Calculations on Hg 4f core-level photoemission in stannite SnHgCu2Te4 (reference: mercury, in space group 166) with r2SCAN yield an E_B referred to the Fermi level of 100.46 eV, a core-level binding energy shift of 0.56 eV, an initial-state contribution to the binding energy shift of 0.08 eV and a core-level shift due to final-state effects of 0.48 eV.